Computed values

Compound; Space group; Method; Result
galena (PbS); Fm-3m; PET-MAD-S 1.6 (machine-learned potential); cell volume (8 atoms) 214.3 Å³
Y2GeS; R-3m; HSEsol; "unit cell volume (hexagonal axes) 274.0 Å³; number of formula units Z 3"